Simulation summary

Calculations on hole-type charge carriers in hexagonal GST-147 (space group P-3m1) with r2SCAN + SOC (remark: The undoped crystal's own electrons and holes change the coefficient by 10 μV/K or more up to 10¹⁸ per cm³ at 300 K, up to 10¹⁹ at 600 K and up to 10²⁰ at 900 K, and the second set's often at heavier doping and lower temperature too. Those values hang on the gap, and on giving electrons and holes the same relaxation time. r2SCAN usually makes a gap too narrow. HSE06 gives these bands a gap of 0.10 eV) yield a S at carrier concentration 1e+19 cm⁻³ and T = 300 K of 129 μV/K and a S at carrier concentration 1e+20 cm⁻³ and T = 300 K of 115 μV/K. Calculations on a film of ScAl3 (100) (Pm-3m) on BN (100) (F-43m), lattice match 2 with r2SCAN+rVV10 with HSE06 band edges (remark: this method failed a lab check: a barrier's change between two metals on one substrate) yield an Ec − EF at the interface of 2.21 eV and an EF − Ev at the interface of 3.58 eV. With DFT-r2SCAN, we obtain for Ti2MnB2 (space group P4/mbm) a mean atoms-in-molecules (AIM) charge on Ti of 1.47 e, a mean atoms-in-molecules (AIM) charge on Mn of -0.26 e and a mean atoms-in-molecules (AIM) charge on B of -1.34 e. With DFT-r2SCAN, we obtain for ZrSn3O8 (space group Pmn2_1) a mean atomic volume of 12 Å³/atom. Calculations on GeSb2Te4 (space group R3m) with DFT (LDA) yield a wavenumber of the lowest-lying optical phonon at the Brillouin zone centre (negative if imaginary) of 39.34 cm-1. Calculations on TiCu2 (space group Cmcm) with DFT-r2SCAN yield a Néel temperature of 193 K, a mean-field estimate of the ordering temperature of 372 K, a θCW of 218 K, a spin wave (SW) bandwidth WSW of 523 meV, a largest spin-wave velocity of 47 km/s and a spin-wave velocity along the slowest direction of 27 km/s. Calculations on ScNb2Al4 (space group I4/mmm) with PET-OMat-S (machine-learned potential) yield an incompressibility of 107 GPa. Calculations on Zn0.5625Cd0.4375S/ZnSe on GaAs(001) with HSE06 + SOC yield a conduction band step from the first layer to the second layer of 0.299 eV, a valence band step from the second layer to the first layer of -0.577 eV, a theoretical band gap Eg of the first layer of 2.596 eV and a theoretical band gap Eg of the second layer of 2.318 eV. Calculations on C8H11Cl3CuN4O3 (space group P-1) with r2SCAN+rVV10 shifted to the HSE06 gap yield a direct optical absorption onset E_onset at 1 μm⁻¹ of 3.28 eV, a theoretical onset energy in excess of the band gap Eg of 0.15 eV, a direct optical absorption onset E_onset at 10 μm⁻¹ of 3.71 eV, a direct optical absorption coefficient α at λ = 589 nm of 0.00 per μm and a theoretical maximum power conversion efficiency of a 0.5 μm thick solar cell from direct absorption of 1.7 %. Calculations on BaTi3Nb4O17 (space group Cmcm) with DFT-r2SCAN yield a splitting of the top two valence bands of 0.00 eV. Calculations on Sc4Te3 (space group Cmmm) with DFT-r2SCAN yield a density of 4.98 g/cm3, an energy above the lowest-energy combination of other phases of 189 meV per atom, an E_coh of 4.25 eV per atom and an electronic density of states at the Fermi level N(EF) of 0.28 per eV per atom. Calculations on CaCu2Sn2 (space group C2/m) (-1.5% uniaxial strain along [001]) with DFT-HSE06 yield a mean atomic volume of 21 Å³/atom. With r2SCAN+rVV10, we obtain for Cu2HgGeTe3Se (space group Cm) a net magnetization of 0.0 μB per atom. With DFT-PBEsol, we obtain for Ba3SrNb2O9 (space group P6_3/mmc) (+2% biaxial strain in the (0001) plane) a strain energy of 6.316 meV per atom and a ⟨σ∥⟩ (tension positive) of 3.236 GPa. With DFT-r2SCAN, we obtain for K3FeO2 (space group P41212) a maximum phonon frequency of 745 cm-1, a maximum longitudinal phonon frequency at the Gamma point of 743 cm-1, a DOS-weighted average phonon frequency ωav of 194 cm-1, a first-moment Debye temperature of 371 K, a maximum phonon gap width Δω_max of 432 cm-1 and a zero-point vibrational energy (ZPVE) of 36.0 meV per atom. With DFT-r2SCAN, we obtain for BaAu2(SO4)4 (space group C2/m) a main Raman peak position of 1205 cm-1, a % of total integrated Raman intensity in the dominant peak of 22, an absolute Raman efficiency of the dominant peak of 680 ×10⁻⁹ per cm per sr, a differential Raman cross section per unit volume summed over all lines of 3100 ×10⁻⁹ per cm per sr and an average electronic permittivity εel of 2.93. With HISS, we obtain for HfNi5 (space group Cmmm) (-3% biaxial strain in the (100) plane) a theoretical band gap of 0.0 eV. With r2SCAN+U+rVV10, we obtain for Rb2VBr2Cl4 (space group I4/mmm) a nearest-neighbour V–Cl distance of 2.31 Å, a nearest-neighbour V–Br distance of 2.51 Å and a nearest-neighbour Rb–Br distance of 3.52 Å. Calculations on RbLiUTe3 (space group P21/m) with r2SCAN+rVV10 yield an E_f of -1.2 eV per atom. Calculations on AcRhSi3 (space group C2/m) with DFT-r2SCAN yield a density of 7.27 g/cm3, an energy above the lowest-energy combination of other phases of 20 meV per atom, an E_coh of 5.36 eV per atom and an electronic density of states at the Fermi level N(EF) of 0.31 per eV per atom. With DFT-r2SCAN, we obtain for Ca2RhO4 (space group I4_1/acd) a density of states at the Fermi level of 0.41 per eV per atom. Calculations on a neutral Cu-on-Ta antisite in TaCu2Zn3 (space group P4/mmm) (24-atom cell) with DFT-r2SCAN yield a density of states within about 0.4 eV of the Fermi energy of 0.347 states/eV per atom. Calculations on Ba2ZrO4 (001) (I4/mmm)/InAs (110) (F-43m), lattice match 3 with r2SCAN+rVV10 yield an interface separation energy of 0.459 J/m^2, a shortest film–substrate distance of 2.09 Å and an interface dipole potential of -1.58 eV. Calculations on BaCrSeO6 (space group C2) with DFT-r2SCAN yield a 2p orbital population per O atom (occupied states) of 4.9 and a centroid of the occupied O 2p PDOS (E_VBM = 0) of -3.32 eV. Calculations on a (0001) film of IrZn2Ge (about 8 Å thick (on the ordered crystal's own axes), with Hg for the outermost Zn) with DFT-r2SCAN yield a theoretical band gap of 0.0 eV. With r2SCAN with HSE06 band edges, we obtain for a Sn-site vacancy in zinc orthostannate (space group P4_122) (remark: further charges may be stable) a FWHM at 300 K of the luminescence from hole capture by a centre of charge -1 of 0.43 eV. With r2SCAN+rVV10, we obtain for La3BiS6 (space group R-3) (at 300 K) a phonon thermal conductivity along the a axis of 2.7 W/m-K, a lattice contribution to the b-axis thermal conductivity of 2.7 W/m-K and a c-axis lattice thermal conductivity of 2.4 W/m-K. Calculations on the N 1s core level of wurtzite GaN (space group P63mc) with DFT-HSE06 yield a core-level binding energy referenced to the VBM of 394.70 eV. Calculations on Co4TeO8 (space group P-1) with r2SCAN+U shifted to the HSE06 gap yield a theoretical onset energy in excess of the band gap Eg of 0.16 eV, a direct optical absorption onset E_onset at 10 μm⁻¹ of 2.60 eV, a direct optical absorption coefficient α at λ = 589 nm of 0.00 per μm and a theoretical maximum power conversion efficiency of a 0.5 μm thick solar cell from direct absorption of 13.2 %. With DFT-r2SCAN, we obtain for AgAl5S8 (space group F-43m) a maximum phonon frequency of 486 cm-1, a maximum longitudinal phonon frequency at the Gamma point of 482 cm-1, a DOS-weighted average phonon frequency ωav of 263 cm-1, a first-moment Debye temperature of 505 K, a maximum phonon gap width Δω_max of 33 cm-1 and a zero-point vibrational energy (ZPVE) of 49.0 meV per atom. Calculations on the (10-11) surface of Cu7In6 (space group R-3m) (8.9 Å film) with r2SCAN+D3(BJ)-ATM yield a theoretical band gap of 0.0 eV. Calculations on Ag5GeTe6 (space group C2/m) with r2SCAN+rVV10 yield a mean atoms-in-molecules (AIM) charge on Ag of 0.18 e, a mean atoms-in-molecules (AIM) charge on Ge of 0.42 e and a mean atoms-in-molecules (AIM) charge on Te of -0.22 e.